First-principles data

Within r2SCAN, Na1 Pt2 Zn4 (space group P4<sub>2</sub>/mnm) is found to have a magnetic moment per formula unit of 0.00 μB.
Within r2SCAN, Cr1 Si6 Ti2 (space group C222) (remark: the magnetic order is undecided) is found to have a magnetic moment per formula unit of 0.00 μB.
Al4 Gd2 Pd1 Si2 (space group I4/mmm) was studied in PBEsol+SOC (remark: another spin order may be lower), where its magnetic moment per formula unit equals 13.89 μB.
MoRu3Os4 (space group P-6m2) was studied in r2SCAN, where its magnetic moment per formula unit equals 0.00 μB.
Within r2SCAN, B1 H5 Li3 P1 (space group Cm) is found to have a magnetic moment per formula unit of 0.00 μB.
Au4 Mg3 Mn1 (space group I4/mmm) was studied in LDA (VWN) (remark: another spin order may be lower), where its magnetic moment per formula unit equals 3.93 μB.
Within PBE, Cr1 Mn1 O4 Rb2 (space group I-4) is found to have a magnetic moment per formula unit of 3.00 μB.
β-LiGaO<sub>2</sub> was studied in r2SCAN+rVV10, where its magnetic moment per formula unit equals 0.00 μB.
Within r2SCAN+U, Fe3 O24 P6 Sb2 V1 (space group P1) is found to have a magnetic moment per formula unit of 3.00 μB.
Mg2 Pd23 Ti3 (space group R-3m) was studied in r2SCAN, where its magnetic moment per formula unit equals 0.00 μB.
La1 Na5 O24 P8 (space group P422) was studied in r2SCAN, where its magnetic moment per formula unit equals 0.00 μB.
NaBi2InSe4 (space group R-3m) was studied in r2SCAN+rVV10, where its magnetic moment per formula unit equals 0.00 μB.
Within r2SCAN+rVV10, Ag1 Au1 H2 O2 (space group C2) is found to have a magnetic moment per formula unit of 0.00 μB.
F5 Fr1 Pd1 Rb2 (space group P4/mbm) was studied in r2SCAN, where its magnetic moment per formula unit equals 0.00 μB.
Within HSE06+D3, wurtzite CdTe is found to have a magnetic moment per formula unit of 0.00 μB.
Within PBE+U, Ba3CoVO7 (space group Aea2) is found to have a magnetic moment per formula unit of 0.00 μB.
Within r2SCAN, Ba1 F6 K1 Ru1 (space group I-4) (remark: the magnetic order is undecided) is found to have a magnetic moment per formula unit of 0.00 μB.
Within PBEsol, Fr2 Rb2 Se1 (space group R-3m) is found to have a magnetic moment per formula unit of 0.00 μB.
As3 Ga4 P1 (space group P-43m) was studied in r2SCAN+rVV10, where its magnetic moment per formula unit equals 0.00 μB.
Ag1 Br2 Cs2 I1 (space group Cmc2<sub>1</sub>) was studied in HSEsol, where its magnetic moment per formula unit equals 0.00 μB.
Cl6 Cs2 Ti1 V1 (space group P-3m1) was studied in r2SCAN+rVV10 (remark: the magnetic order is undecided), where its magnetic moment per formula unit equals 0.00 μB.
L21 MnCo<sub>2</sub>Sn was studied in LDA, where its magnetic moment per formula unit equals 5.00 μB.
As1 P1 U1 (space group P4/nmm) was studied in r2SCAN, where its magnetic moment per formula unit equals 0.00 μB.
Within r2SCAN+rVV10, Al7RuNbSi15O42(O2)3 (space group P1) is found to have a magnetic moment per formula unit of 4.00 μB.
Within r2SCAN, Li2 O2 Sr1 (space group P-3m1) is found to have a magnetic moment per formula unit of 0.00 μB.
Within RPBE, F6 Ni1 Zr1 (space group Fm-3m) (remark: other calculations of this phase find no net moment) is found to have a magnetic moment per formula unit of 2.0 μB.
KPt3B2 (space group P6/mmm) was studied in r2SCAN, where its magnetic moment per formula unit equals 0.00 μB.
ScIrZn2 (space group Fm-3m) was studied in PBEsol, where its magnetic moment per formula unit equals 0.00 μB.
Within TM, Fe4 Hf1 Ru1 (space group F-43m) (remark: another spin order may be lower) is found to have a magnetic moment per formula unit of 9.19 μB.
Eu2 H6 Mg1 (space group P-3m1) was studied in HSE06, where its magnetic moment per formula unit equals 14.00 μB.
Ni7 W1 (space group Fm-3m) was studied in PBEsol (remark: doubtful; another spin order may be lower), where its magnetic moment per formula unit equals 0.76 μB.
Within r2SCAN, NiCuAg2 (space group C2/m) is found to have a magnetic moment per formula unit of 0.49 μB.